Q: What does HSE06+BSE give for ordered ScTeCl0.5Br0.5 [Cm, monoclinic]?
A: The Eb^exc of the direct-exciton ground state is 1.018 eV and the E_opt (first bright exciton) is 1.930 eV.

Q: What does HSE06+BSE give for C5H3BrN2O2 [P1, triclinic] (at p = 4 GPa)?
A: The Eb^exc of the direct-exciton ground state is 1.947 eV and the E_opt (first bright exciton) is 2.357 eV.

Experiment gives unstrained CaF2 (Fm-3m) an exciton binding energy of 1 eV (single crystal, from exciton peak to conduction band bottom, spectra accuracy about 0.6 eV, X-ray emission/quantum yield spectra) and a refractive index of 1.42 (approximate, infrared).
Q: What does HSE06+BSE give for calcium fluoride [Fm-3m, cubic] (-1.5% [110] uniaxial strain)?
A: The Eb^exc of the direct-exciton ground state is 1.309 eV, the E_opt (first bright exciton) is 8.390 eV and the refractive index at 589 nm including excitonic effects is 1.574.

In experiments on KHF2 (I4/mcm), the refractive index is 1.352 (at 589 nm, middle principal value).
Q: What does HSE06+BSE give for alpha-KHF2 [I4/mcm]?
A: The Eb^exc of the direct-exciton ground state is 1.999 eV, the E_opt (first bright exciton) is 7.734 eV and the refractive index at 589 nm including excitonic effects is 1.432.

In experiments on Hf0.5Ti0.5O2 (orthorhombic, Pbcn), the refractive index is 2.2 (film, at 550 nm, annealed, XPS Hf:Ti 0.38:0.62).
Task: estimate the HSE06+BSE result for ordered Hf0.5Ti0.5O2 [P21/m, monoclinic] (cell parameters taken from HfSnO4).
Answer: Eb^exc of the direct-exciton ground state 0.655 eV, E_opt (first bright exciton) 3.919 eV and refractive index at 589 nm including excitonic effects 2.446

Q: What does G0W0+BSE give for MgSc2HfO6 [R3, rhombohedral]?
A: The Eb^exc of the direct-exciton ground state is 0.994 eV, the E_opt (first bright exciton) is 6.506 eV and the refractive index at 589 nm including excitonic effects is 2.006.

Experimentally, unstrained SrMoO4 (I41/a) has a refractive index of 1.91 (at 589 nm).
Q: What does HSE06+BSE give for SrMoO4 [C2/c] (on the lattice of HgMoO4)?
A: The Eb^exc of the direct-exciton ground state is 1.521 eV, the E_opt (first bright exciton) is 3.569 eV and the refractive index at 589 nm including excitonic effects is 2.066.